1. orthorhombic La$_3$AtO$_7$ in Cmcm, orthorhombic: r²SCAN formation energy from the elements -2.74 eV/atom
2. monoclinic Cs$_2$PdH$_4$F$_{10}$ in P2$_1$/c, monoclinic: r2SCAN + SOC hole-band spin splitting 0.00 meV, valence-band spin-splitting strength α$_v$ 0.00 eV Å, conduction-band spin splitting Δ$_c$ 0.00 meV, spin-splitting parameter α of the conduction band 0.00 eV Å
3. monoclinic Y$_6$ScInN$_8$ in P2/m, monoclinic, -0.5% biaxial strain in the (100) plane: HSE calculated band gap E$_g$ 1.46 eV
4. tetragonal Sr$_2$Rh$_4$AuSn$_3$ in P$\bar{4}$m2, tetragonal: r²SCAN avg. Bader charge (Sr) 1.43 e, avg. Bader charge (Rh) -0.79 e, avg. Bader charge (Au) -0.60 e, avg. Bader charge (Sn) 0.29 e